Simulation summary

Crystal	Space group	Case	Theory	Remark	Result
tetragonal PbB2Te4	I422	-	PBEsol	-	elastic constant C13 19.02 GPa; elastic constant C33 109.8 GPa; elastic constant C44 20.04 GPa; Poisson's ratio (Hill average) 0.267; longitudinal speed of sound in a polycrystal 3.148 km/s; transverse speed of sound in a polycrystal 1.775 km/s
orthorhombic BaHoCuTe3 (barium holmium copper telluride)	Cmcm	-	r2SCAN+rVV10	-	electron mass (along a) 0.27 m_e; electron mass (along b) 0.77 m_e; electron mass (along c) 0.80 m_e
tetragonal intermetallic Ag7Cu	P4/mmm	-	MACE-MPA-0 (machine-learned potential)	-	energy of formation 0.03 eV per atom
orthorhombic TeF6	-	(2 3 0) face	r2SCAN+rVV10	-	surface energy 0.13 J/m²
tetragonal intermetallic HfVGa	P4/nmm	(1 0 0) face, 9.2 Å film	LDA	-	work function 4.14 eV
monoclinic Rb7Au4H (rubidium gold hydride)	C2/m	-	r2SCAN	-	states at Fermi level with spin-orbit coupling 0.53 per eV per atom
trigonal TlCeMo2O8 (thallium cerium molybdenum oxide)	P-3m1	-	r2SCAN+U	-	site moments (Ce) 0.95 μB
Ag2Te	P-3m1	-	HSE06	-	calculated layer band gap 1.16 eV
PtSeO3	P21/m	-	r2SCAN+rVV10	-	elastic constant (C11) 68.0 GPa; elastic constant (C12) 32.5 GPa; elastic constant (C13) 30.5 GPa; elastic constant (C22) 116 GPa; elastic constant (C23) 38.8 GPa; elastic constant (C33) 35.2 GPa
tetragonal Cs2Cd2AsP	P4mm	-	r2SCAN+rVV10	-	electron mass (in the ab plane) 0.19 m_e; electron mass (along c) 1.3 m_e
orthoenstatite-type MgGeO3	-	fluorine substitutional on oxygen, site 8c at 0.03 0.69 0.49, in the growth that favours it most	r2SCAN with HSE06 band edges	-	formation energy with Fermi level at valence band top (charge +1) -2.36 eV; formation energy with Fermi level at valence band top (charge -1) 6.03 eV
Pb3SnSe2Te2	R3m	-	PET-MAD-S 1.6 (machine-learned potential)	without LO-TO splitting	top optical phonon 144 cm⁻¹
Sn(NH2)2F2	C2/m	-	r2SCAN+rVV10	-	isochoric specific heat at 298 K 0.623 J/(g K)
orthorhombic intermetallic MnCu4Al	Cmmm	-	r2SCAN	-	quadrupole coupling size (Al) 0.820 MHz; highest NQR line (Al) 0.221 MHz
amorphous La2Si2O7	-	V on La's site, mean over sites	HSE06	this method missed its lab check; a learned potential made the glass; often inside a band	vertical level above valence band (charge 0 to -1) 5.71 eV; vertical level below conduction band (charge 0 to -1) 0.12 eV
monoclinic GeSi2Se6	C2/c	-	HSEsol	-	energy of formation -0.39 eV per atom
orthorhombic Cu2ZnGeSe2S2	Pmn21	(0 1 0) face	r2SCAN	-	surface ionization energy 5.01 eV
Mg2RhZn6	P-3m1	-	r2SCAN	-	energy of formation -0.19 eV per atom
Sr3Al2P4	Pnnm	at 300 K	r2SCAN+rVV10	-	lattice thermal conductivity 4.5 W/(m K); isotopically pure lattice thermal conductivity 4.5 W/(m K); lattice thermal conductivity in 100 nm grains 2.8 W/(m K); lattice thermal diffusivity 3.0 mm²/s; isochoric heat capacity 1.50 MJ/(m³ K); heat capacity weighted anharmonic linewidth percent of frequency 1.3
orthorhombic ordered Mg0.75Zn0.25O	Imm2	neutral magnesium on the zinc site, 32-atom cell, from the pure elements	HSE06	-	defect formation energy -2.52 eV
cubic Co2SiO4	Fd-3m	at 600 K	r2SCAN+U	-	cubic forces at classical thermal displacements percent of harmonic 21; four phonon percent of heat carrying phonons scattering 9; tunnelling percent of conductivity 8
MnCo2Al5	I4/mmm	-	r2SCAN	-	density of states within about 0.2 eV of the Fermi level 0.284 states/eV per atom; spin polarisation near the Fermi level 17.26 %; largest spin moment on one atom 2.755 μB
hexagonal intermetallic Sc3RuPt2Ga3	P-62m	-	r2SCAN	metallic, and in good metals electrons carry most of the heat	electronic thermal conductivity by Wiedemann Franz at 300 K 13 W/(m K); bulk over shear modulus 2.57; longitudinal sound speed 4.78 km/s; transverse sound speed 2.42 km/s; mean sound speed 2.71 km/s; Debye temperature 315 K; minimum lattice thermal conductivity 0.81 W/(m K)
tetragonal intermetallic VPt9Sn2	P4/mmm	-	r2SCAN	-	states at Fermi level with spin-orbit coupling 0.41 per eV per atom